Calculated properties

[DFT (r2SCAN)] alpha-B3EuO6, 151Eu Mössbauer effect: isomer shift against EuF3 (Eu) = 0.8 mm/s
[r2SCAN+rVV10] Fr2NaEuI6 in Fm-3m, 151Eu Mössbauer spectrum: isomer shift against EuF3 (Eu) = -3.8 mm/s
[DFT (r2SCAN)] KRaEuWO6 in F-43m, 151Eu Mössbauer spectrum: isomer shift against EuF3 (Eu) = 2.3 mm/s